DFT results

Co4GeTi [#187] by SevenNet-l3i5 (machine-learned potential) → unit cell volume 70.59 Å³, number of atoms in the cell 6
Ag2SeS [R-3m] by PBEsol → unit cell volume (hexagonal axes) 221.8 Å³, number of formula units Z 3, volume per atom 18.48 Å³
LiSrBO3 [P21/c] by AM05 → unit cell volume 283.9 Å³, number of formula units Z 4
MnP-type palladium monosilicide [#62] by r2SCAN → unit cell volume (Z = 4) 118.2 Å³
indium nitride by PBE → unit cell volume (4 atoms) 63.87 Å³
gallium phosphide [#107] by PET-OMAD-S (machine-learned potential) → unit cell volume 70.88 Å³, number of atoms in the cell 4
SnSi7Ge3C5 [#8] by MACE-MPA-0 (machine-learned potential) → unit cell volume (Z = 2) 474.0 Å³
thallium tetrathiophosphate [#62] by optB88-vdW → unit cell volume (32 atoms) 878.4 Å³
Sc5RhIn4 [#123] by r2SCAN → unit cell volume (10 atoms) 212.2 Å³
Au2In2Sb [#164] by PBEsol → unit cell volume 117.5 Å³, number of atoms in the cell 5, volume per atom 23.50 Å³
rock-salt CaSe [Fm-3m] by PBE → unit cell volume (Z = 4) 214.0 Å³
Ni2Pd4Pt3 [#139] by r2SCAN → unit cell volume (18 atoms) 255.2 Å³